Computed values

Q: What does DFT-HSE06 give for monoclinic Cu2ZnSnTe2S2 in C2, monoclinic?
A: The magnetic moment is 0.00 μB per atom.

Q: What does r2SCAN+U give for rhombohedral lithium molybdenum oxide LiMoO2 in R-3m, rhombohedral?
A: The magnetic moment is 0.00 μB per atom.

Q: What does r2SCAN+U give for monoclinic neptunium tantalum oxide NpTaO5 in C2/c, monoclinic?
A: The magnetic moment is 0.00 μB per atom.

Task: estimate the DFT-r2SCAN result for orthorhombic manganese gold germanide Mn2AuGe2 in Pmma, orthorhombic.
Answer: magnetic moment 0.63 μB per atom

Task: estimate the WC result for anhydrous copper nitroprusside (FeCuC5N6O) (ε_biax = -2.4% in the (001) plane).
Answer: magnetic moment 0.07 μB per atom

Task: estimate the DFT-r2SCAN result for tetragonal Be2SnGeP4 in I-4, tetragonal.
Answer: magnetic moment 0.00 μB per atom

Q: What does SOGGA11 give for hexagonal Co5Al intermetallic in P-62m, hexagonal (under 8 GPa)?
A: The magnetic moment is 1.11 μB per atom.

Task: estimate the DFT-HSE06 result for hexagonal MnIn intermetallic in P6/mmm, hexagonal (+2% uniaxial deformation along [11-20], cell otherwise fixed).
Answer: magnetic moment 2.02 μB per atom

Task: estimate the r2SCAN+rVV10 result for orthorhombic palladium arsenide Pd5As3 in Pmmn, orthorhombic.
Answer: magnetic moment 0.00 μB per atom

Q: What does r2SCAN+rVV10 give for full-Heusler Li2TlBi?
A: The magnetic moment is 0.00 μB per atom.

Task: estimate the DFT-r2SCAN result for Fe4Ni3Pd in Pmma.
Answer: magnetic moment 1.76 μB per atom

Q: What does DFT-r2SCAN give for orthorhombic cadmium cobalt fluoride CdCoF5 in Immm, orthorhombic (remark: doubtful: two programs disagree under PBEsol)?
A: The magnetic moment is 0.57 μB per atom.

Q: What does DFT-PBEsol give for tetragonal TaVMo2Mn2Ge2 in P-4m2, tetragonal (m/n superlattice, m = 2, n = 2) (remark: doubtful)?
A: The magnetic moment is 0.44 μB per atom.

Q: What does r2SCAN+U+rVV10 give for monoclinic copper magnesium chloride CuMg2Cl6 in C2/m, monoclinic?
A: The magnetic moment is 0.00 μB per atom.

Task: estimate the DFT-PBEsol result for monoclinic V11Mn8Al5 intermetallic in C2/m, monoclinic.
Answer: magnetic moment 0.23 μB per atom

Q: What does r2SCAN+rVV10 give for trigonal CrSeBr in P-3m1, trigonal (remark: the magnetic order is undecided)?
A: The magnetic moment is 1.00 μB per atom.